First-principles data

monoclinic BeP2 in P21/c, #14
functional: DFT (r2SCAN)
constant-volume heat capacity at 50 K: 4.2 J/(mol K)
constant-volume heat capacity at 100 K: 16.8 J/(mol K)
constant-volume heat capacity at 200 K: 40.8 J/(mol K)
constant-volume heat capacity at 298 K: 54.6 J/(mol K)
constant-volume heat capacity at 600 K: 68.7 J/(mol K)
constant-volume heat capacity at 1000 K: 72.6 J/(mol K)

hexagonal InPt2Y in P63/mmc, #194
functional: DFT (r2SCAN)
constant-volume heat capacity at 50 K: 47.6 J/(mol K)
constant-volume heat capacity at 100 K: 79.2 J/(mol K)
constant-volume heat capacity at 200 K: 94.0 J/(mol K)
constant-volume heat capacity at 298 K: 97.2 J/(mol K)
constant-volume heat capacity at 600 K: 99.2 J/(mol K)
constant-volume heat capacity at 1000 K: 99.6 J/(mol K)

CdSb-type ZnAs
functional: DFT (r2SCAN)
constant-volume heat capacity at 50 K: 17.2 J/(mol K)
constant-volume heat capacity at 100 K: 33.8 J/(mol K)
constant-volume heat capacity at 200 K: 44.6 J/(mol K)
constant-volume heat capacity at 298 K: 47.4 J/(mol K)
constant-volume heat capacity at 600 K: 49.2 J/(mol K)
constant-volume heat capacity at 1000 K: 49.6 J/(mol K)

rhombohedral Pt2KSe3 in R-3m, #166
functional: r2SCAN+rVV10
constant-volume heat capacity at 50 K: 52.2 J/(mol K)
constant-volume heat capacity at 100 K: 102.0 J/(mol K)
constant-volume heat capacity at 200 K: 134.4 J/(mol K)
constant-volume heat capacity at 298 K: 142.2 J/(mol K)
constant-volume heat capacity at 600 K: 147.6 J/(mol K)
constant-volume heat capacity at 1000 K: 148.8 J/(mol K)

rhombohedral Cr2BaK2O8 in R-3m, #166
functional: DFT (r2SCAN)
constant-volume heat capacity at 50 K: 77 J/(mol K)
constant-volume heat capacity at 100 K: 146 J/(mol K)
constant-volume heat capacity at 200 K: 212 J/(mol K)
constant-volume heat capacity at 298 K: 247 J/(mol K)
constant-volume heat capacity at 600 K: 295 J/(mol K)
constant-volume heat capacity at 1000 K: 312 J/(mol K)

lutetium aluminum garnet (Al5Lu3O12)
functional: DFT (r2SCAN)
constant-volume heat capacity at 50 K: 38 J/(mol K)
constant-volume heat capacity at 100 K: 110 J/(mol K)
constant-volume heat capacity at 200 K: 256 J/(mol K)
constant-volume heat capacity at 298 K: 346 J/(mol K)
constant-volume heat capacity at 600 K: 450 J/(mol K)
constant-volume heat capacity at 1000 K: 480 J/(mol K)
experiment: heat capacity 350 J/(mol K) (garnet)

LiMnF4 in P21/c
functional: r2SCAN+U
constant-volume heat capacity at 50 K: 17.4 J/(mol K)
constant-volume heat capacity at 100 K: 54.6 J/(mol K)
constant-volume heat capacity at 200 K: 102.0 J/(mol K)
constant-volume heat capacity at 298 K: 123.0 J/(mol K)
constant-volume heat capacity at 600 K: 141.6 J/(mol K)
constant-volume heat capacity at 1000 K: 147.0 J/(mol K)

hexagonal In2SrN2 in P63/mmc, #194
functional: DFT (r2SCAN)
constant-volume heat capacity at 50 K: 26.5 J/(mol K)
constant-volume heat capacity at 100 K: 59.0 J/(mol K)
constant-volume heat capacity at 200 K: 93.0 J/(mol K)
constant-volume heat capacity at 298 K: 107.5 J/(mol K)
constant-volume heat capacity at 600 K: 120.0 J/(mol K)
constant-volume heat capacity at 1000 K: 123.0 J/(mol K)

monoclinic BaTeF in C2/m, #12
functional: r2SCAN+rVV10
constant-volume heat capacity at 50 K: 33.0 J/(mol K)
constant-volume heat capacity at 100 K: 55.2 J/(mol K)
constant-volume heat capacity at 200 K: 68.4 J/(mol K)
constant-volume heat capacity at 298 K: 71.7 J/(mol K)
constant-volume heat capacity at 600 K: 74.1 J/(mol K)
constant-volume heat capacity at 1000 K: 74.7 J/(mol K)

orthorhombic NiMnSi
functional: DFT (r2SCAN)
constant-volume heat capacity at 50 K: 8.4 J/(mol K)
constant-volume heat capacity at 100 K: 31.2 J/(mol K)
constant-volume heat capacity at 200 K: 56.1 J/(mol K)
constant-volume heat capacity at 298 K: 65.1 J/(mol K)
constant-volume heat capacity at 600 K: 72.3 J/(mol K)
constant-volume heat capacity at 1000 K: 73.8 J/(mol K)

xenotime-type DyAsO4
functional: DFT (r2SCAN)
constant-volume heat capacity at 50 K: 18.0 J/(mol K)
constant-volume heat capacity at 100 K: 50.4 J/(mol K)
constant-volume heat capacity at 200 K: 89.4 J/(mol K)
constant-volume heat capacity at 298 K: 109.8 J/(mol K)
constant-volume heat capacity at 600 K: 135.6 J/(mol K)
constant-volume heat capacity at 1000 K: 144.0 J/(mol K)

zircon-type ScPO4 in I41/amd
functional: DFT (r2SCAN)
constant-volume heat capacity at 50 K: 6.6 J/(mol K)
constant-volume heat capacity at 100 K: 31.2 J/(mol K)
constant-volume heat capacity at 200 K: 72.0 J/(mol K)
constant-volume heat capacity at 298 K: 96.0 J/(mol K)
constant-volume heat capacity at 600 K: 129.0 J/(mol K)
constant-volume heat capacity at 1000 K: 141.0 J/(mol K)
experiment: heat capacity 93.05 J/(mol K) (298 K)